DFT results

| Crystal | Symmetry | Functional | Remark | Result |
|---|---|---|---|---|
| Rb3AgSe4 | Immm | r2SCAN+rVV10 | - | unit cell volume 540.8 Å³; number of formula units Z 2 |
| ScAlB3 | Cmcm | r2SCAN meta-GGA | - | cell volume V 198.0 Å³; number of formula units Z 4 |
| Yb5Pt2 | C2/c | r2SCAN meta-GGA | - | cell volume 747.9 Å³; number of formula units Z 4 |
| Sr2CaPd7B2 | R-3m | r2SCAN meta-GGA | - | unit-cell volume (hexagonal axes, 36 atoms) 621.4 Å³ |
| Cs2K2Mg4SbAs3 | I4mm | r2SCAN meta-GGA | - | cell volume V (24 atoms) 742.6 Å³ |
| GeSiC2 | R3m | DFT (PBE) | - | unit cell volume (hexagonal axes) 141.7 Å³; number of formula units Z 3 |
| LuScCu4O8 | I-4 | r2SCAN meta-GGA | - | volume of the unit cell 284.7 Å³; number of atoms in the cell 28 |
| tungsten triselenide | Pm-3m | DFT (PBE) | - | unit cell volume (4 atoms) 120.5 Å³; volume per atom 30.14 Å³ |
| MnZn | Pm-3m | r2SCAN meta-GGA | doubtful | volume of the unit cell 28.84 Å³; number of atoms in the cell 2 |
| β-Mg3As2 | P-3m1 | WC | - | volume of the conventional unit cell 105.5 Å³; number of formula units Z 1 |
| InAlPSb | P3m1 | DFT (PBEsol) | - | volume of the conventional unit cell 108.9 Å³; number of formula units Z 1; volume per atom 27.22 Å³ |
| Ca4Zn2As2BiSb | Cm | PET-OMAD-S+D3(BJ) (machine-learned potential) | - | unit cell volume 481.3 Å³; number of atoms in the cell 20; volume per atom 24.07 Å³ |